Simulation summary

According to r2SCAN meta-GGA, InAm<sub>2</sub>SbO<sub>7</sub> (#74) has an electron density-of-states effective mass of 6.8 mₑ, an effective DOS N<sub>c</sub> (T = 300 K) of 4.5e+20 cm^-3, a ΔE to next CB (same spin) of 0.09 eV, an energy separation to the opposite-spin conduction band minimum of 0.65 eV, an effective hole mass of 2.7 mₑ and a DOS effective mass m*<sub>DOS</sub> (holes) of 2.2 mₑ.
According to r2SCAN meta-GGA, KMgIrH<sub>6</sub> (#149) has an electron density-of-states effective mass of 1.7 mₑ, an effective DOS N<sub>c</sub> (T = 300 K) of 5.5e+19 cm^-3, a splitting between the lowest and second-lowest conduction bands of 1.47 eV, an effective hole mass of 19 mₑ, a DOS effective mass m*<sub>DOS</sub> (holes) of 34 mₑ and a N<sub>V</sub> (300 K) of 4.9e+21 cm^-3.